compound; symmetry; theory; unit cell volume [Å³]; number of formula units Z
rock-salt LaP; Fm-3m; PBEsol; 213.4; 4
GaInN2; No. 8; PET-OMAD-S (machine-learned potential); 320.2; 6
CdSiCS; P3m1; SevenNet-0 (machine-learned potential); 64.02; 1
GeSeF2; No. 33; HSE06; 399.0; 4